PtSTe/WSe2 vdW heterojunction / r2SCAN+rVV10 with HSE06 band edges (remark: this method failed a lab check: barrier for holes) / VBM of the bottom layer relative to the top layer: -0.250 eV
TaNbAsP in Pmm2, under biaxial strain of -3% in the (001) plane, other dimensions fixed / PBEsol / lowest q = 0 optical phonon frequency ν_opt (minus sign if imaginary): 70.91 1/cm
Pb2SnZr3O9 in P4/mmm, on the lattice of Pb2SnTi3O9 / r2SCAN+rVV10 / hole effective mass (harmonic mean over directions): 0.415 mₑ
Ba2Mg3Al in R-3m / r²SCAN / shear modulus: 16.4 GPa / tensile modulus: 40.8 GPa / Poisson ratio: 0.24 / mass density: 3.28 g/cm³ / B: 26.6 GPa / A^U: 0.03
Rb2MgPu2Se6 in C2/m / r2SCAN+rVV10 / magnitude of C_Q(Mg): 0.688 MHz / highest-frequency Mg NQR line: 0.202 MHz
InSBr in Pmmn, (013) surface / r²SCAN / E_surf: 0.1 J m-2
C5H8NO4Tl in P21 / r2SCAN+rVV10 / slope of E_g versus pressure: 26.2 meV/GPa / calculated volumetric deformation potential of the energy gap: -0.52 eV / calculated change in the smallest direct energy gap per unit volumetric strain: -0.22 eV / B: 20.0 GPa
Rb4NaLiB2P4 in Cm / r²SCAN / strong-absorption onset (α = 10 μm⁻¹): 2.570 eV / reflectivity at 589 nm: 20.44 % / real part of the complex refractive index at 589 nm: 2.650 / k at 589 nm: 0.000 / real part of the complex refractive index at 193 nm: 1.653 / k at 193 nm: 1.037
AlAsS4 in I222 / r2SCAN+rVV10 / V/N: 26 Å³ per atom
Cs2CuCl2F4 in I4/mmm / r²SCAN / magnitude of C_Q(Cu): 1.84 MHz / highest-frequency Cu NQR line: 0.922 MHz / chlorine electric field gradient (V_zz): 53.4 ×10²¹ V/m² / electric field gradient asymmetry η at the chlorine nucleus: 0.00 / magnitude of C_Q(Cl): 105 MHz / highest-frequency Cl NQR line: 52.7 MHz
Ca2MnIr3Ge4 in P-4m2 / r²SCAN / V/N: 18 Å³ per atom
(110)-oriented Ca16Zr6TiSn9N32 surface in C2/m / r²SCAN / E_surf: 0.9 J m-2